DFT results

compound & space group & case & method & calculated surface bandgap Eg [eV] \\
\hline
BaMg2Sb2 & I4/mmm & (001) surface, ending in half a plane of Ba over Sb & r2SCAN+rVV10 & 0.68 \\
(20-1)-oriented C6H2Cl3OTl surface & C2/c, no. 15 & terminated by HCl (out of TlHOCl), with C, C, Cl (out of HCl), C, C, H (out of HCl), C, C, TlO (out of TlHOCl) and Cl beneath & r2SCAN+rVV10 & 2.74 \\
(102)-oriented BaLa2ZnO5 surface & I4/mcm, no. 140 & La-terminated, with O beneath & r2SCAN meta-GGA & 3.26 \\
(11-20)-oriented Gd3ScO6 surface & R-3, no. 148 & terminated by a half-occupied layer of Gd, with O beneath & r2SCAN meta-GGA & 2.37 \\
(001)-oriented LTT La2NiO4 surface & - & terminated by 2 O, with 2 La beneath & r2SCAN+U & 2.53 \\
(10-10)-oriented B4 ZnO surface & - & ZnO-terminated, with ZnO beneath & r2SCAN meta-GGA & 0.93 \\
(10-10)-oriented Na3La9O3(BO3)8 surface & P-62m, no. 189 & terminated by a half-occupied layer of O, with 2 La beneath & r2SCAN meta-GGA & 3.80 \\
(100)-oriented cubic BaTiO3 surface & Pm-3m, no. 221 & terminated by a half-occupied layer of TiO2, with BaO beneath & r2SCAN meta-GGA & 2.17 \\
AgCSO3F3 & R-3 & (10-11) surface, ending in F over O (out of AgO), F, C (out of CF), S, O, F (out of CF), O, Ag (out of AgO) and F & r2SCAN+rVV10 & 2.53 \\